First-principles data

Gd2ZnTiO6 in P21/c by DFT-r2SCAN -> cell volume V (20 atoms) 233.0 Å³, volume per atom 11.65 Å³
BeZn4Se5 in No. 82 by DFT-PBEsol -> volume of the unit cell (20 atoms) 423.1 Å³